formula & space group & theory & result \\
\hline
Ta4RhSn & I422 & PET-OMAD-S (machine-learned potential) & cell volume V 214.0 Å³; number of formula units Z 2 \\
KNi2S2 & I4/mmm & PBE & unit cell volume 184.8 Å³; number of atoms in the cell 10 \\
fluorite titania & - & r²SCAN+rVV10 & unit cell volume (12 atoms) 110.1 Å³ \\
Na2ZnSnCl6 & R3 & PBEsol & unit cell volume (hexagonal axes) 734.0 Å³; number of atoms in the cell 30; volume per atom 24.47 Å³ \\